First-principles data

hexagonal YCuSi [P6_3/mmc, no. 194], spin-orbit: if heavy by phonons alone in r²SCAN, at 300 K → phonon-limited resistivity at 300 K 46.16 μΩ cm, mean free path of electrons at 300 K in r2SCAN, with any correction for spin-orbit coupling 8.4 nm